Calculated properties

r²SCAN gives Ga5Au7La in Imm2, orthorhombic an electric field gradient Vzz at La of 3.81 ×10²¹ V/m², a η of the EFG at La of 0.28, a magnitude of the La quadrupole coupling constant of 19.0 MHz and a highest-frequency La NQR line of 4.03 MHz.

r2SCAN+rVV10 predicts that Eu2TeI2 in R-3m has an electric field gradient Vzz at I of -1.03 ×10²¹ V/m², a η of the EFG at I of 0.00, a magnitude of the I quadrupole coupling constant of 17.2 MHz and a highest-frequency I NQR line of 5.17 MHz.

r²SCAN gives RuNi3Y2 in R-3m, rhombohedral an electric field gradient Vzz at Y of 1.01 ×10²¹ V/m², a η of the EFG at Y of 0.00, an electric field gradient Vzz at Ni of -2.13 ×10²¹ V/m², a η of the EFG at Ni of 0.34, a magnitude of the Ni quadrupole coupling constant of 8.35 MHz and a highest-frequency Ni NQR line of 4.25 MHz.

r²SCAN gives Ba2Zn7In in P-4m2 an electric field gradient Vzz at Ba of -0.88 ×10²¹ V/m², a η of the EFG at Ba of 0.07, a magnitude of the Ba quadrupole coupling constant of 5.04 MHz, a highest-frequency Ba NQR line of 2.52 MHz, an electric field gradient Vzz at In of -7.18 ×10²¹ V/m² and a η of the EFG at In of 0.00.

r²SCAN gives V2Tl4O7 in P-3m1, trigonal an electric field gradient Vzz at V of 4.01 ×10²¹ V/m², a η of the EFG at V of 0.00, a magnitude of the V quadrupole coupling constant of 5.04 MHz and a highest-frequency V NQR line of 1.08 MHz.

r²SCAN predicts that PtNi3La2P4 in P-4m2, tetragonal has an electric field gradient Vzz at La of -2.24 ×10²¹ V/m², a η of the EFG at La of 0.58, a magnitude of the La quadrupole coupling constant of 11.2 MHz and a highest-frequency La NQR line of 2.31 MHz.

r²SCAN predicts that In3La in I4/mmm, tetragonal has an electric field gradient Vzz at La of 2.52 ×10²¹ V/m², a η of the EFG at La of 0.00, a magnitude of the La quadrupole coupling constant of 12.5 MHz and a highest-frequency La NQR line of 2.68 MHz.

r²SCAN gives Ga4AgIr3La2 in P-4m2, tetragonal an electric field gradient Vzz at La of 5.18 ×10²¹ V/m², a η of the EFG at La of 0.74, a magnitude of the La quadrupole coupling constant of 25.8 MHz, a highest-frequency La NQR line of 5.21 MHz, an electric field gradient Vzz at Ag of 10.4 ×10²¹ V/m² and a η of the EFG at Ag of 0.00.

r2SCAN+rVV10 predicts that Pt3ZnO8 in R-3m, rhombohedral has an electric field gradient Vzz at Zn of 3.72 ×10²¹ V/m², a η of the EFG at Zn of 0.00, a magnitude of the Zn quadrupole coupling constant of 11.0 MHz and a highest-frequency Zn NQR line of 3.29 MHz.

r2SCAN+rVV10 predicts that Ta2SeS3 in P-6m2 has an electric field gradient Vzz at Se of -4.18 ×10²¹ V/m² and a η of the EFG at Se of 0.00.

r²SCAN gives rhombohedral Fe17Y2 an electric field gradient Vzz at Y of 3.09 ×10²¹ V/m² and a η of the EFG at Y of 0.00.

r²SCAN predicts that PdTiHf in P4/nmm, tetragonal has an electric field gradient Vzz at Hf of 5.14 ×10²¹ V/m², a η of the EFG at Hf of 0.00, a magnitude of the Hf quadrupole coupling constant of 419 MHz, a highest-frequency Hf NQR line of 89.8 MHz, an electric field gradient Vzz at Ti of 1.93 ×10²¹ V/m² and a η of the EFG at Ti of 0.00.

r²SCAN predicts that KCN4HO5 in Cc, monoclinic has an electric field gradient Vzz at H of 3.03 ×10²¹ V/m², a η of the EFG at H of 0.23, a magnitude of the H quadrupole coupling constant of 0.209 MHz and a highest-frequency H NQR line of 0.169 MHz.

r2SCAN+rVV10 predicts that AcLa2Cs3Se6 in C2/m, monoclinic has an electric field gradient Vzz at La of 4.23 ×10²¹ V/m², a η of the EFG at La of 0.02, a magnitude of the La quadrupole coupling constant of 21.1 MHz, a highest-frequency La NQR line of 4.52 MHz, an electric field gradient Vzz at Ac of 13.1 ×10²¹ V/m² and a η of the EFG at Ac of 0.02.

r²SCAN predicts that Zn4Au3AgLa2 in P-4m2, tetragonal has an electric field gradient Vzz at La of 5.31 ×10²¹ V/m², a η of the EFG at La of 0.14, a magnitude of the La quadrupole coupling constant of 26.4 MHz, a highest-frequency La NQR line of 5.65 MHz and a η of the EFG at Ag of 0.00.

r2SCAN+U gives TiCr2O5 in C2/c, monoclinic an electric field gradient Vzz at Cr of 1.23 ×10²¹ V/m², a η of the EFG at Cr of 0.87, a magnitude of the Cr quadrupole coupling constant of 4.45 MHz, a highest-frequency Cr NQR line of 2.49 MHz, an electric field gradient Vzz at Ti of -6.44 ×10²¹ V/m² and a η of the EFG at Ti of 0.42.

r2SCAN+rVV10 gives Bi2MgLa in P4/mmm, tetragonal an electric field gradient Vzz at La of -4.30 ×10²¹ V/m², a η of the EFG at La of 0.00, a magnitude of the La quadrupole coupling constant of 21.4 MHz, a highest-frequency La NQR line of 4.59 MHz, an electric field gradient Vzz at Mg of 0.49 ×10²¹ V/m² and a η of the EFG at Mg of 0.00.

r²SCAN predicts that In3AgCu2Y2Ca in Amm2, orthorhombic has an electric field gradient Vzz at Ca of -0.89 ×10²¹ V/m², a η of the EFG at Ca of 0.01, a magnitude of the Ca quadrupole coupling constant of 0.875 MHz, a highest-frequency Ca NQR line of 0.188 MHz, an electric field gradient Vzz at Y of 1.77 ×10²¹ V/m² and a η of the EFG at Y of 0.07.

r²SCAN predicts that Pt2Rh5Fe in I4/mmm, tetragonal has an electric field gradient Vzz at Fe of -0.95 ×10²¹ V/m² and a η of the EFG at Fe of 0.00.

r²SCAN gives BaMgRh in P4/nmm an electric field gradient Vzz at Ba of -1.78 ×10²¹ V/m², a η of the EFG at Ba of 0.00, a magnitude of the Ba quadrupole coupling constant of 10.1 MHz, a highest-frequency Ba NQR line of 5.07 MHz, an electric field gradient Vzz at Mg of 0.06 ×10²¹ V/m² and a η of the EFG at Mg of 0.00.

r²SCAN predicts that MgCa3Li2Si2N6 in C2/m, monoclinic has an electric field gradient Vzz at Li of 0.132 ×10²¹ V/m², a η of the EFG at Li of 0.83, a magnitude of the Li quadrupole coupling constant of 0.128 MHz, a highest-frequency Li NQR line of 0.071 MHz, an electric field gradient Vzz at Mg of 4.28 ×10²¹ V/m² and a η of the EFG at Mg of 0.13.

r²SCAN gives Ag4Mg6La in P-6m2, hexagonal an electric field gradient Vzz at La of -6.28 ×10²¹ V/m², a η of the EFG at La of 0.00, a magnitude of the La quadrupole coupling constant of 31.3 MHz and a highest-frequency La NQR line of 6.70 MHz.

r²SCAN gives Zn4Rh5V in P4/mmm, tetragonal an electric field gradient Vzz at V of 2.45 ×10²¹ V/m², a η of the EFG at V of 0.00, a magnitude of the V quadrupole coupling constant of 3.08 MHz and a highest-frequency V NQR line of 0.661 MHz.

r²SCAN predicts that InLa2Si2 in Pbam, orthorhombic has an electric field gradient Vzz at In of -9.69 ×10²¹ V/m², a η of the EFG at In of 0.65, a magnitude of the In quadrupole coupling constant of 181 MHz and a highest-frequency In NQR line of 29.1 MHz.

r²SCAN gives Al3Cu2Mg9Si7 in P-6, hexagonal an electric field gradient Vzz at Al of -0.72 ×10²¹ V/m², a η of the EFG at Al of 0.39, a magnitude of the Al quadrupole coupling constant of 2.55 MHz and a highest-frequency Al NQR line of 0.745 MHz.

r²SCAN predicts that Rh5Fe4Cr in P4/mmm, tetragonal has an electric field gradient Vzz at Cr of -1.43 ×10²¹ V/m², a η of the EFG at Cr of 0.00, a magnitude of the Cr quadrupole coupling constant of 5.19 MHz and a highest-frequency Cr NQR line of 2.59 MHz.

r²SCAN predicts that CsAg(SeO4)2 in C2/m has an electric field gradient Vzz at Se of -9.56 ×10²¹ V/m² and a η of the EFG at Se of 0.54.

r2SCAN+U gives HfCrNaO4 in Imma, orthorhombic an electric field gradient Vzz at Na of -0.33 ×10²¹ V/m², a η of the EFG at Na of 0.30, a magnitude of the Na quadrupole coupling constant of 0.823 MHz, a highest-frequency Na NQR line of 0.418 MHz, an electric field gradient Vzz at Cr of -1.66 ×10²¹ V/m² and a η of the EFG at Cr of 0.54.

r²SCAN predicts that IrSrN in P42/mmc, tetragonal has an electric field gradient Vzz at Sr of -4.20 ×10²¹ V/m², a η of the EFG at Sr of 0.00, a magnitude of the Sr quadrupole coupling constant of 31.0 MHz, a highest-frequency Sr NQR line of 5.16 MHz, an electric field gradient Vzz at N of -4.76 ×10²¹ V/m² and a η of the EFG at N of 0.02.

r²SCAN predicts that PdRhMg3 in Cmcm, orthorhombic has an electric field gradient Vzz at Rh of 0.53 ×10²¹ V/m², a η of the EFG at Rh of 0.47, an electric field gradient Vzz at Pd of 1.71 ×10²¹ V/m², a η of the EFG at Pd of 0.17, a magnitude of the Pd quadrupole coupling constant of 27.4 MHz and a highest-frequency Pd NQR line of 8.16 MHz.

r²SCAN gives Re2PtBa4O12 in C2/m, monoclinic an electric field gradient Vzz at Re of -24.1 ×10²¹ V/m², a η of the EFG at Re of 0.00, a magnitude of the Re quadrupole coupling constant of 1130 MHz and a highest-frequency Re NQR line of 339 MHz.

r²SCAN gives CuNiBaGe in R3m, rhombohedral an electric field gradient Vzz at Ge of 0.82 ×10²¹ V/m², a η of the EFG at Ge of 0.00, a magnitude of the Ge quadrupole coupling constant of 3.88 MHz and a highest-frequency Ge NQR line of 0.647 MHz.